Simulation summary

silver(I) cyanide (AgCN) (space group #183)
functional: optB88-vdW
remark: doubtful: it relaxed to a cell whose proportions differ from the given one's by over 8%
volume: 18 A^3/atom

ordered Mg₀.₆₂₅Cd₀.₃₇₅S (space group #81), Mg(Cd)⁰ (site 2 of 2), calculated in a cell of 32 atoms
functional: HSE06
calculated maximum bandgap in the neighbourhood of the Fermi energy: 3.589 eV
calculated energy gap between occupied and unoccupied states: 3.589 eV

Mn7S3Te4 (space group Imm2)
functional: PBEsol
remark: not the ground state
total magnetic moment per atom: 2.4 Bohr magnetons per atom

Au₂Cu₄Sn₅Bi (space group #156), Vac(Cu)⁰ (next to 3 Bi, 2 Cu and 3 Sn), calculated in a cell of 36 atoms
functional: r²SCAN
density of states N(E) averaged over approximately E_F ± 0.4 eV: 0.347 states/eV per atom

Gd₄Al₄O₁₁ (space group #6), T/K = 600
functional: r²SCAN
percentage ratio of third-order to harmonic forces under classical thermal sampling: 18
percentage of the inverse lifetime of heat-carrying phonons due to four-phonon collisions: 9
coherence contribution to lattice thermal conductivity in percent: 26

LaAuS₂ (space group #58)
functional: MACE-MPA-0 (machine-learned potential)
lowest optical phonon frequency at Γ (imaginary shown as negative): 43.54 cm^-1

Cmcm CaSO₄ (100)/F4̄3m HfPdSn (110)
functional: r²SCAN+rVV10 with HSE06 band edges
valence band offset ΔE_v (positive if lower in HfPdSn): -4.79 eV
conduction band offset ΔE_c (positive if lower in HfPdSn): 2.85 eV

Fd-3m ZnFe2O4(100) on Cmcm Sr3Sn2O7(100)
functional: r²SCAN+rVV10 with HSE06 band edges
valence band offset ΔE_v (positive if lower in Sr₃Sn₂O₇): 0.05 eV
conduction band offset ΔE_c (positive if lower in Sr₃Sn₂O₇): -1.19 eV

N₂H₄·H₂O (space group #152)
functional: HSE06
calculated band gap E_g: 6.4 eV

iodine oxytrifluoride (IOF₃) (space group #19)
functional: r²SCAN+rVV10
rate of change of the band gap with pressure: -59.8 meV/GPa
calculated band gap volume deformation potential: 1.07 eV
calculated direct band gap deformation potential ∂E_g,dir/∂ln V: 0.60 eV
bulk modulus under hydrostatic loading: 17.8 GPa

RbHS3 (space group P21)
functional: r²SCAN+rVV10
main component V_zz of the EFG tensor at Rb: 3.96 ×10²¹ V/m²
(V_xx − V_yy)/V_zz at the Rb site: 0.54
magnitude of the Rb quadrupole coupling constant: 12.8 MHz
frequency of the uppermost Rb NQR line: 6.69 MHz
main component V_zz of the EFG tensor at H: 1.07 ×10²¹ V/m²
(V_xx − V_yy)/V_zz at the H site: 0.19

Ga₅As₃S₃ (space group #25)
functional: HSE06+SOC
undoped a-axis Seebeck coefficient at 900 K: 164 μV K⁻¹
Seebeck tensor component S_bb at 900 K without doping: -1088 μV K⁻¹
Seebeck coefficient S_c of the undoped material at 900 K: -466 μV K⁻¹

melt-quenched amorphous GeAsTe (atomic ratio Ge:As:Te = 20:30:50)
functional: r²SCAN+rVV10
remark: a learned potential made the glass
vibrational specific heat (harmonic, T = 500 K): 0.244 kJ/(kg K)
vibrational specific heat (harmonic, T = 600 K): 0.245 kJ/(kg K)

RuIrB2 (space group P-6m2)
functional: r²SCAN
real permittivity ε′ at 633 nm: 6.5
absorptive part ε_2 of the complex permittivity for 633 nm light: 12

beta-trisilicon tetranitride, (Al(Si) + Oᵢ) complex
functional: HSE06
remark: shallow levels aren't counted
max. stable charge state: 1 e

molybdic anhydride (MoO₃) (space group #33)
functional: r²SCAN
remark: signs depend on the cell's orientation
piezoelectric stress coefficient e15: 0.60 C/m²
piezoelectric stress coefficient e24: 0.02 C/m²
piezoelectric stress coefficient e31: -2.09 C/m²
piezoelectric stress coefficient e32: -1.99 C/m²
piezoelectric stress coefficient e33: 2.86 C/m²

TiTeS (space group #166)
functional: r²SCAN+rVV10
formation energy from the elements: -1.2 eV per atom

BaW₂P₂ (space group #139)
functional: r²SCAN
remark: elastically unstable
elastic modulus c11: 130 GPa
elastic modulus c12: 182 GPa
elastic modulus c13: 57.5 GPa
elastic modulus c33: 147 GPa
elastic modulus c44: 36.3 GPa
elastic modulus c66: 101 GPa

Cs₂LiVSe₄ (space group #70)
functional: r²SCAN+rVV10
conduction-band effective mass along a: 1.2 m_0
conduction-band effective mass along b: 2.2 m_0
electron effective mass along c: 3.6 m_0

Zr₆GeBi₂ (space group #189)
functional: r²SCAN
bulk modulus B: 112 GPa

B2 FeV, biaxially strained by -3% in the (001) plane, cell otherwise fixed
functional: LDA
lowest optical phonon frequency at Γ (imaginary shown as negative): 222.8 cm^-1

Al7P2AsSb4 (space group R3m)
functional: PBEsol
electron band mass: 0.13 m_0

potassium tetrabromoindate (KInBr₄) (space group #52)
functional: r²SCAN+rVV10
elastic modulus c44: 4.9 GPa
elastic modulus c55: 3.6 GPa
elastic modulus c66: 8.9 GPa

BaScO(AsO₄) (space group #15)
functional: r²SCAN
volume: 15 A^3/atom